First-principles data

| Formula | Symmetry | Case | Theory | Result |
|---|---|---|---|---|
| trigonal Ni$_{3}$Pd$_{2}$Sb$_{6}$ | P$\bar{3}$m1 | - | r²SCAN | volumetric mass density 8.69 g/cm^3; cohesive energy (E$_{coh}$) 3.68 eV per atom; Fermi-level density of states 0.424 per eV per atom |
| NaCl-type BaS | - | +2.4% biaxial strain in the (001) plane, other dimensions held | PBE+D3(BJ) | ΔE vs. the undeformed cell 12.95 meV atom⁻¹; average in-plane stress (tensile positive) 2.480 GPa |